1. NiRuP2 (Pmn21): DFT (r2SCAN) magnetic moment 0.00 μB/formula unit
2. Ag6CrCl12 (R-3): r²SCAN+rVV10 (remark: the magnetic order is undecided) net magnetisation 2.75 μB per formula unit
3. InSeF (R3m): r²SCAN+rVV10 total spin moment 0.00 μB per formula unit
4. alpha-LiGaO2 (R-3m): DFT (r2SCAN) total magnetic moment 0.00 μB per formula unit
5. Na3Mn2PaTe6 (C2/m): r²SCAN+rVV10 magnetic moment 0.00 μB per formula unit
6. Co2FeNi6 (P-1): SOGGA11 (remark: another spin order may be lower) total spin moment 9.40 μB/formula unit
7. Sr2Pt3ZnSi4 (P-4m2): r²SCAN+rVV10 total spin moment 0.00 μB/formula unit
8. RbScBr3 (P63/mmc): r²SCAN+rVV10 net magnetisation 0.00 μB per formula unit
9. Ti3RhZn2 (P4mm): DFT (r2SCAN) magnetic moment 0.00 μB/formula unit
10. Os2AlInO8 (P-1): DFT (PBEsol) (remark: another spin order may be lower) magnetic moment 1.20 μB per formula unit
11. RuCo (P3m1): DFT (PBEsol) (remark: another spin order may be lower) net moment 1.05 μB/formula unit
12. cobalt gallate (CoGa2O4) (Fd-3m): revPBE total magnetic moment 0.00 μB per formula unit
13. KIrP (Cmce): r²SCAN+rVV10 total spin moment per formula unit 0.00 μB
14. ZnSb2Te4 (Fd-3m): DFT (r2SCAN) net magnetic moment 0.00 μB/formula unit
15. Sc8Hf3TaN12 (C2/m): DFT (r2SCAN) net magnetic moment 0.00 μB per formula unit
16. manganese aluminum boride MAB phase: DFT (PBE) (remark: other calculations of this phase find no net moment) total spin moment 0.77 μB per formula unit
17. Sc5TaN6 (C2/m): DFT (r2SCAN) total spin moment 0.00 μB/formula unit
18. Mn5Cr3Co4Ge4 (P-43m): DFT (PBEsol) (remark: doubtful; another spin order may be lower) net magnetic moment 9.04 μB per formula unit
19. CsCl-type ScIr: B3LYP magnetic moment per formula unit 0.00 μB
20. Pt4Sn6As3Te3 (R3): DFT (r2SCAN) magnetic moment 0.00 μB/formula unit
21. CsCrV2O7 (P2/c): r²SCAN+U net moment per formula unit 3.00 μB
22. SrCuCd2F8 (Cmmm): hybrid DFT (HSE06) (remark: another spin order may be lower) total magnetization per formula unit 1.00 μ_B
23. FeTe3O7Cl (P21/c): r²SCAN+U+rVV10 total magnetic moment 0.00 μB per formula unit
24. AgV2(PO4)3 (R-3c): r²SCAN+U total magnetic moment per formula unit 0.00 μB